First-principles data

Task: estimate the DFT (r2SCAN) result for Al2BP3O12 [C2, monoclinic].
Answer: net spin moment 0.0 μB/atom

Q: What does PBE+D3(BJ) give for V2CO2 [I-4m2, tetragonal]?
A: The a-axis length is 3.096 angstrom, the unit-cell parameter c is 12.42 angstrom, the ρ is 4.069 g/cm³, the average nearest-neighbor distance ⟨d_NN⟩ is 1.817 angstrom and the average interlayer distance d is 6.212 angstrom.

Task: estimate the DFT (LDA) result for CdZnNI [R3m] (on the lattice of MgZnNI).
Answer: DOS within ~0.2 eV of E_F 0.147 states/eV per atom

Task: estimate the DFT (r2SCAN) result for ScGaAl2 [P4/mmm, tetragonal].
Answer: hyperbolic bandwidth 0.00 eV, C* value in CIELAB colour space 3, lightness index L* 84, a* (redness/greenness) -3, b* value -2 and minimum principal-axis plasma energy ħω_p,min 5.95 eV

Q: What does DFT (r2SCAN) give for ordered Sn1.5Si1.5N4 [P-6, hexagonal]?
A: The electron effective mass m* is 0.30 mₑ.

Q: What does DFT (r2SCAN) give for LuNi4Sn [F-43m, cubic]?
A: The net spin moment is 0.0 μB/atom.

Task: estimate the DFT-PBEsol result for beta-sodium azide (uniaxial [11-20] strain of +1%) (remark: doubtful: the cell may not be fully relaxed).
Answer: d_min(Na–first shell) 2.498 angstrom, distance from sodium to the furthest atom in its first coordination sphere 2.509 angstrom and average transverse strain -0.261 %

Task: estimate the DFT (r2SCAN) result for BaCr2As2 [I4/mmm, tetragonal].
Answer: net spin moment 0.0 μB/atom